DFT results

Calculations on ScPtIn (space group P-62m) with PBEsol+SOC yield a superconducting gap Δ of 0.18 meV, a relative spread of the superconducting gap of 83 %, a superconducting London penetration depth of 75 nm, a coherence length ξ of 240 nm, a renormalized Sommerfeld coefficient γ0(1 + λep) of 8.0 mJ/(K² mol of formula units) and a spin-summed density of states at the Fermi energy of 0.72 per eV per atom.
With r²SCAN, we obtain for Y₂VRu₃ (space group #194) a superconducting gap Δ of 0.99 meV, a relative spread of the superconducting gap of 100 %, a superconducting London penetration depth of 100 nm, a coherence length ξ of 33 nm, a renormalized Sommerfeld coefficient γ0(1 + λep) of 15 mJ/(K² mol of formula units) and a spin-summed density of states at the Fermi energy of 0.58 per eV per atom.
With r²SCAN, we obtain for HfPtAl (space group #189) a superconducting gap Δ of 0.59 meV, a relative spread of the superconducting gap of 24 %, a superconducting London penetration depth of 73 nm, a coherence length ξ of 69 nm, a renormalized Sommerfeld coefficient γ0(1 + λep) of 9.0 mJ/(K² mol of formula units) and a spin-summed density of states at the Fermi energy of 0.74 per eV per atom.
With r²SCAN, we obtain for monoclinic Nb₆C₅ (space group #12) a superconducting gap Δ of 0.52 meV, a relative spread of the superconducting gap of 46 %, a superconducting London penetration depth of 66 nm, a coherence length ξ of 110 nm, a renormalized Sommerfeld coefficient γ0(1 + λep) of 15 mJ/(K² mol of formula units) and a spin-summed density of states at the Fermi energy of 0.37 per eV per atom.
Calculations on ZrPtAl (space group P-62m) with r²SCAN yield a superconducting gap Δ of 0.23 meV, a relative spread of the superconducting gap of 62 %, a superconducting London penetration depth of 75 nm, a coherence length ξ of 210 nm, a renormalized Sommerfeld coefficient γ0(1 + λep) of 6.6 mJ/(K² mol of formula units) and a spin-summed density of states at the Fermi energy of 0.60 per eV per atom.
Calculations on PtSbSe (space group #198) with PBEsol+SOC yield a superconducting gap Δ of 0.11 meV, a superconducting London penetration depth of 73 nm, a coherence length ξ of 550 nm, a renormalized Sommerfeld coefficient γ0(1 + λep) of 4.8 mJ/(K² mol of formula units), a spin-summed density of states at the Fermi energy of 0.45 per eV per atom and an unscreened plasma frequency of 3.3 eV.
Calculations on RuSn₂ (space group #140) with PBEsol+SOC yield a superconducting gap Δ of 0.28 meV, a relative spread of the superconducting gap of 110 %, a superconducting London penetration depth of 47 nm, a coherence length ξ of 280 nm, a renormalized Sommerfeld coefficient γ0(1 + λep) of 6.7 mJ/(K² mol of formula units) and a spin-summed density of states at the Fermi energy of 0.59 per eV per atom.
Calculations on La₄As₃ (space group #220) with r²SCAN yield a superconducting gap Δ of 0.89 meV, a relative spread of the superconducting gap of 25 %, a superconducting London penetration depth of 120 nm, a coherence length ξ of 27 nm, a renormalized Sommerfeld coefficient γ0(1 + λep) of 35 mJ/(K² mol of formula units) and a spin-summed density of states at the Fermi energy of 1.12 per eV per atom.
Calculations on LaZnGa₆ (space group #123) with r²SCAN yield a superconducting gap Δ of 0.11 meV, a superconducting London penetration depth of 40 nm, a coherence length ξ of 1300 nm, a renormalized Sommerfeld coefficient γ0(1 + λep) of 7.6 mJ/(K² mol of formula units), a spin-summed density of states at the Fermi energy of 0.27 per eV per atom and an unscreened plasma frequency of 6.1 eV.
Calculations on Ti₁₅Si₉C (space group #186) with PBEsol yield a superconducting gap Δ of 0.027 meV, a superconducting London penetration depth of 110 nm, a coherence length ξ of 1200 nm, a renormalized Sommerfeld coefficient γ0(1 + λep) of 50 mJ/(K² mol of formula units), a spin-summed density of states at the Fermi energy of 0.62 per eV per atom and an unscreened plasma frequency of 2.1 eV.
Calculations on o-MAX TiMo₂AlC₂ with r²SCAN yield a superconducting gap Δ of 0.53 meV, a relative spread of the superconducting gap of 25 %, a superconducting London penetration depth of 74 nm, a coherence length ξ of 81 nm, a renormalized Sommerfeld coefficient γ0(1 + λep) of 11 mJ/(K² mol of formula units) and a spin-summed density of states at the Fermi energy of 0.50 per eV per atom.